First-principles data

According to r2SCAN+U, Sr2Ca2Mn3TiO12 (space group Pm) has a calculated band-gap energy of 1.07 eV.
According to HISS, Ga4NP2Sb (space group P3m1) (uniaxial ε_[1-100] = +2%, ε⊥ = 0) has a calculated band-gap energy of 0.00 eV.
At the B3LYP level, AcLaTl2Te3Se (space group Pm) shows a calculated band-gap energy of 2.36 eV.
At the HSE level, tilasite (CaMgAsO4F) shows a calculated band-gap energy of 6.32 eV.
At the HSE level, MgGe(BO3)2 (space group R-3) shows a calculated band-gap energy of 6.60 eV.
According to HSE, UGeO4 (space group I4_1/amd) (remark: doubtful) has a calculated band-gap energy of 2.39 eV.
According to HSE, Li2La3CmSb2O12 (space group P1) has a calculated band-gap energy of 5.67 eV.
At the HSE level, potassium hexafluoroiridate(V) (space group R-3) shows a calculated band-gap energy of 1.99 eV.